Calculations on CaGeO3 perovskite [Pnma] with DFT-r2SCAN yield a lattice thermal conductivity in its best direction at 300 K by the Boltzmann equation in r2SCAN of 9.24 W/(m K).
Calculations on Na2ZnPtO4 [P2/m] with DFT-r2SCAN yield a lattice thermal conductivity in its best direction at 300 K by the Boltzmann equation in r2SCAN of 15.24 W/(m K).
Calculations on 4H-Ge with DFT-r2SCAN yield a lattice thermal conductivity in its best direction at 300 K by the Boltzmann equation in r2SCAN of 46.42 W/(m K).
Calculations on rhombohedral LaOF [R-3m] with DFT-r2SCAN yield a lattice thermal conductivity in its best direction at 300 K by the Boltzmann equation in r2SCAN of 8.15 W/(m K).